Simulation summary

Calculations on AlGa<sub>2</sub>HfNiRu<sub>2</sub>Ti<sub>2</sub> [Amm2, orthorhombic] with GGA-PBEsol yield a unit cell volume of 268.4 Å³, a number of atoms in the cell of 18 and a volume per atom of 14.91 Å³.

With PET-OMat-S (machine-learned potential), we obtain for Mo<sub>2</sub>P<sub>5</sub>Re<sub>2</sub>Ta [Amm2, orthorhombic] a unit cell volume of 293.0 Å³ and a number of formula units Z of 2.

Calculations on orthorhombic BaYNiO4 [Pnma, orthorhombic] with HSE yield a unit cell volume of 361.2 Å³ and a number of formula units Z of 4.

Calculations on O<sub>12</sub>Tl<sub>6</sub>W [R-3, rhombohedral] with PET-OMat-S (machine-learned potential) yield a unit cell volume (hexagonal axes) of 814.3 Å³, a number of atoms in the cell of 57 and a volume per atom of 14.29 Å³.

With r²SCAN, we obtain for BaH2GeO4 [I-42d] a unit cell volume (Z = 4) of 406.2 Å³ and a volume per atom of 12.69 Å³.

With GGA-PBE, we obtain for Al2TaSbO8 [Cm] a unit cell volume (24 atoms) of 295.5 Å³.

Calculations on NRhSr<sub>2</sub>Zn [P4/mmm, tetragonal] with GGA-PBEsol yield a unit cell volume (Z = 1) of 106.9 Å³.

With GGA-PBEsol, we obtain for SrP [C2/m] a unit cell volume of 478.7 Å³ and a number of formula units Z of 8.

Calculations on AgCuIn<sub>6</sub>Pd<sub>8</sub> [I4/mmm, tetragonal] with GGA-PBEsol yield a unit cell volume (Z = 2) of 523.4 Å³.

With r²SCAN+rVV10, we obtain for OS<sub>3</sub>Si [R-3, rhombohedral] a unit cell volume (hexagonal axes) of 1961 Å³, a number of formula units Z of 18 and a volume per atom of 21.79 Å³.

Calculations on Hf<sub>3</sub>NiPtZr<sub>3</sub> [R3, rhombohedral] with PET-OMat-S (machine-learned potential) yield a unit cell volume (hexagonal axes) of 473.0 Å³ and a number of formula units Z of 3.

Calculations on Pt3Pd [Cmmm] with GGA-PBEsol yield a unit cell volume (Z = 2) of 118.8 Å³.

Calculations on Al<sub>3</sub>Fe<sub>2</sub>Sn [Fd-3m, cubic] with BEEF-vdW yield a unit cell volume of 1449 Å³, a number of atoms in the cell of 96 and a volume per atom of 15.10 Å³.

Calculations on S<sub>4</sub>Te<sub>2</sub>Ti<sub>3</sub> [P-3m1, trigonal] with r²SCAN+D3(BJ) yield a unit cell volume (9 atoms) of 194.8 Å³ and a volume per atom of 21.64 Å³.

With PBE+D3, we obtain for rutile magnesium fluoride [P4<sub>2</sub>/mnm, tetragonal] a unit cell volume (6 atoms) of 68.54 Å³.

Calculations on Ge2NPO [Cc] with GGA-PBEsol yield a unit cell volume of 327.6 Å³ and a number of formula units Z of 4.

Calculations on ZrTiSi2 [Amm2] with GGA-PBEsol (remark: doubtful: it relaxed to a cell whose proportions differ from the given one's by over 8%) yield a unit cell volume (8 atoms) of 127.9 Å³.

Calculations on HfO<sub>6</sub>Sr<sub>2</sub>Ti [P4/mmm, tetragonal] with GGA-PBEsol yield a unit cell volume of 127.8 Å³ and a number of atoms in the cell of 10.

With r²SCAN, we obtain for rock salt hafnium carbide a unit cell volume (Z = 4) of 99.50 Å³.

Calculations on As<sub>2</sub>Ba<sub>2</sub>Ir<sub>2</sub>N [P-1, triclinic] with r²SCAN yield a unit cell volume of 157.8 Å³, a number of atoms in the cell of 7 and a volume per atom of 22.54 Å³.

With PET-OMAD-S (machine-learned potential), we obtain for RbKC2 [Cc] a unit cell volume of 860.7 Å³ and a number of formula units Z of 8.

With r²SCAN+D4, we obtain for monoclinic Cu<sub>2</sub>S<sub>3</sub>Si a unit cell volume of 412.8 Å³ and a number of atoms in the cell of 24.

Calculations on ordered CdS<sub>0.5</sub>Se<sub>0.5</sub> [P-4m2, tetragonal] with PET-MAD-S 1.6 (machine-learned potential) yield a unit cell volume of 216.3 Å³, a number of atoms in the cell of 8 and a volume per atom of 27.04 Å³.

Calculations on Ag<sub>2</sub>BrI [I4<sub>1</sub>/amd, tetragonal] with r²SCAN+rVV10 yield a unit cell volume of 412.0 Å³ and a number of formula units Z of 4.

Calculations on PbFCl-type BaFI with AM05 yield a unit cell volume (Z = 2) of 173.7 Å³ and a volume per atom of 28.96 Å³.

Calculations on Al<sub>2</sub>Ta<sub>3</sub>Zr<sub>3</sub> [R32, rhombohedral] with r²SCAN yield a unit cell volume (hexagonal axes, Z = 3) of 459.7 Å³.

With PET-OMat-S (machine-learned potential), we obtain for Al<sub>4</sub>CoRh<sub>5</sub> [P4/mmm, tetragonal] a unit cell volume (10 atoms) of 134.2 Å³.

With GGA-PBEsol, we obtain for Cd<sub>4</sub>PbS<sub>5</sub> [I4/mmm, tetragonal] a unit cell volume of 419.3 Å³ and a number of atoms in the cell of 20.

Calculations on HKNaP [P3m1, trigonal] with BLYP yield a unit cell volume of 99.17 Å³, a number of formula units Z of 1 and a volume per atom of 24.79 Å³.

With PET-OMat-S (machine-learned potential), we obtain for CrRu2Ga [Fm-3m] a unit cell volume (16 atoms) of 215.1 Å³ and a volume per atom of 13.44 Å³.

With EAM (force field), we obtain for Fe6CoNi5 [P2/m] a unit cell volume of 136.2 Å³, a number of atoms in the cell of 12 and a volume per atom of 11.35 Å³.

Calculations on AlIn<sub>4</sub>P<sub>4</sub>Sb [Imm2, orthorhombic] with GGA-PBEsol yield a unit cell volume of 519.1 Å³ and a number of formula units Z of 2.